[r2SCAN] Ho3ReO7 (C2221): mean spins with what they induce (Re) = 1.86 μB
[r2SCAN+U] VZnO3 (Pnma, No. 62): mean spins with what they induce (V) = 1 μB
[r2SCAN+rVV10] MnBi4Te7 (C2/m, No. 12): mean spins with what they induce (Mn) = 5 μB
[r2SCAN] CuMn2O6 (P-31m): mean spins with what they induce (Mn) = 1.63 μB
[r2SCAN] Sr3Fe2RuO9 (P-3m1): mean spins with what they induce (Fe) = 4.31 μB, mean spins with what they induce (Ru) = 2.64 μB
[r2SCAN] TcO2 (P21/c) (remark: The state that began with all its spins parallel has moments of quite other sizes, and lies 119 meV per spin above this order in r2SCAN, which is far less than in the model. So its spins don't follow the model, and none of these values can be relied on): mean spins with what they induce (Tc) = 1.92 μB
[r2SCAN] Cr4RuIr3 (I4/mmm): mean spins with what they induce (Cr) = 2.24 μB